Calculated properties

r2SCAN predicts that In2AlF9 (P321) has a highest polar LO phonon frequency of 721 cm⁻¹.
r2SCAN gives Zn2SiO5 (Imm2) a highest polar LO phonon frequency of 1113 cm⁻¹.
r2SCAN and r2SCAN+rVV10 predicts that RhTe6Br3 (R-3c) has a highest polar LO phonon frequency of 207 cm⁻¹.
r2SCAN+U and HSE06 gives iron chromium titanium oxide (FeCr2TiO6) (No. 1) a highest polar LO phonon frequency of 754 cm⁻¹.
r2SCAN+U and HSE06 gives CaNi2F6 (P-31m) a highest polar LO phonon frequency of 525 cm⁻¹.
r2SCAN predicts that Sr2Cu2ZnO2S2 (I4/mmm) has a highest polar LO phonon frequency of 566 cm⁻¹.
r2SCAN and r2SCAN+rVV10 gives C10H20CaN2O8S2 (P-1) a highest polar LO phonon frequency of 3428 cm⁻¹.
r2SCAN and r2SCAN+rVV10 gives gallium aluminum selenide (GaAlSe3) (No. 36) a highest polar LO phonon frequency of 352 cm⁻¹.
r2SCAN and r2SCAN+rVV10 gives rock-salt CsBr (Fm-3m) a highest polar LO phonon frequency of 113 cm⁻¹. As measured, CsBr (CsCl type, Pm-3m) has a zone-centre LO phonon of 113 cm⁻¹.
r2SCAN gives B2Ca2MgO6 (No. 12) a highest polar LO phonon frequency of 1440 cm⁻¹.
r2SCAN and r2SCAN+rVV10 predicts that Mg4Te3S (Pmm2) has a highest polar LO phonon frequency of 356 cm⁻¹.
r2SCAN and HSE06 gives Gd2Ti2O7 (C2/m) a highest polar LO phonon frequency of 933 cm⁻¹.